Calculated properties

According to VASP (PBEsol), SnSe, doped with 10^19.1 cm⁻³ Ag, grown at 700 °C with anion share 1 has a common logarithm of the number of holes per cubic centimeter of 20.49, a log₁₀ of the charge carried by compensating defects in e per cm³ of 16.19 and a supersaturation in energy terms of -0.235 eV.
According to GGA-PBE, CsNbF6 in R3m, No. 160 has a net spin moment of 0.00 μB per atom.